Simulation summary

r2SCAN+rVV10 with HSE06 band edges run on cubic Cu₃NbS₄ (110)/c-BN (110) heterointerface finished: valence band offset E_v(Cu₃NbS₄) − E_v(BN) = 1.61 eV, conduction band offset E_c(Cu₃NbS₄) − E_c(BN) = -1.60 eV
r2SCAN+rVV10 with HSE06 band edges run on rhombohedral CdCN₂ (011̄2)/tetragonal InGaAs₂ (100) [zincblende (110)] heterointerface finished: valence band offset E_v(CdCN₂) − E_v(InGaAs₂) = -1.00 eV, conduction band offset E_c(CdCN₂) − E_c(InGaAs₂) = 2.04 eV
r2SCAN+rVV10 with HSE06 band edges run on orthorhombic KAs (001)/tetragonal Ga₂AsP (100) [zincblende (110)] heterointerface finished: valence band offset E_v(KAs) − E_v(Ga₂AsP) = 1.13 eV, conduction band offset E_c(KAs) − E_c(Ga₂AsP) = 0.71 eV
r2SCAN+rVV10 with HSE06 band edges run on rhombohedral AlF₃ (011̄2)/tetragonal HfO₂ (100) heterointerface finished: valence band offset E_v(AlF₃) − E_v(HfO₂) = -7.02 eV, conduction band offset E_c(AlF₃) − E_c(HfO₂) = -2.58 eV
r2SCAN+rVV10 with HSE06 band edges run on InSe (0001) [P6₃/mmc]/α-Li₃N (101̄0) heterointerface finished: valence band offset E_v(InSe) − E_v(Li₃N) = -0.85 eV, conduction band offset E_c(InSe) − E_c(Li₃N) = -1.74 eV
r2SCAN+rVV10 with HSE06 band edges run on R-3m B6O(0001) on F-43m InSb(111)A finished: valence band offset E_v(B₆O) − E_v(InSb) = -2.18 eV, conduction band offset E_c(B₆O) − E_c(InSb) = 0.532 eV
HSE06 run on cubic CdS (100)/tetragonal AlGaAs₂ (001) [zincblende (100)] heterointerface, lattice match 4 (remark: not checked against measurements) finished: valence band offset E_v(CdS) − E_v(AlGaAs₂) = -1.10 eV, conduction band offset E_c(CdS) − E_c(AlGaAs₂) = -0.76 eV
r2SCAN+rVV10 with HSE06 band edges run on cubic NaCl (100)/1:2 ordered perovskite Ba₃MgNb₂O₉ (011̄1) heterointerface finished: valence band offset E_v(NaCl) − E_v(Ba₃MgNb₂O₉) = 0.00875 eV, conduction band offset E_c(NaCl) − E_c(Ba₃MgNb₂O₉) = 2.44 eV
r2SCAN+rVV10 with HSE06 band edges run on tetragonal GeO₂ (100)/trigonal SrZn₂As₂ (0001) heterointerface finished: valence band offset E_v(GeO₂) − E_v(SrZn₂As₂) = -3.89 eV, conduction band offset E_c(GeO₂) − E_c(SrZn₂As₂) = -1.23 eV
r2SCAN+rVV10 run on cubic GaAs (111)A/cubic GaP (111)B heterointerface, lattice match 3 (remark: not checked against measurements) finished: valence band offset E_v(GaAs) − E_v(GaP) = 0.46 eV, conduction band offset E_c(GaAs) − E_c(GaP) = -0.40 eV
r2SCAN+rVV10 with HSE06 band edges run on orthorhombic Sb₂S₃ (100)/tetragonal BaMoO₄ (001) heterointerface finished: valence band offset E_v(Sb₂S₃) − E_v(BaMoO₄) = 2.44 eV, conduction band offset E_c(Sb₂S₃) − E_c(BaMoO₄) = -1.30 eV
r2SCAN+rVV10 with HSE06 band edges run on zinc-blende AlSb (110)/tetragonal PtS (100) heterointerface finished: valence band offset E_v(AlSb) − E_v(PtS) = 0.63 eV, conduction band offset E_c(AlSb) − E_c(PtS) = 0.61 eV
r2SCAN+rVV10 with HSE06 band edges run on orthorhombic CsO (011)/cubic RuSi (110) heterointerface finished: valence band offset E_v(CsO) − E_v(RuSi) = -0.48 eV, conduction band offset E_c(CsO) − E_c(RuSi) = 2.05 eV
r2SCAN+rVV10 with HSE06 band edges run on cubic ZnSe (111)A/trigonal AgScSe₂ (0001) heterointerface finished: valence band offset E_v(ZnSe) − E_v(AgScSe₂) = -0.284 eV, conduction band offset E_c(ZnSe) − E_c(AgScSe₂) = 0.707 eV
r2SCAN+rVV10 with HSE06 band edges run on Pbam PbZrO3(001) on Amm2 BaTiO3(010) finished: valence band offset E_v(PbZrO₃) − E_v(BaTiO₃) = 1.91 eV, conduction band offset E_c(PbZrO₃) − E_c(BaTiO₃) = 1.93 eV
r2SCAN+rVV10 with HSE06 band edges run on X₁-La₂SiO₅ (100)/cubic Lu₂O₃ (100) heterointerface finished: valence band offset E_v(La₂SiO₅) − E_v(Lu₂O₃) = -0.32 eV, conduction band offset E_c(La₂SiO₅) − E_c(Lu₂O₃) = 0.20 eV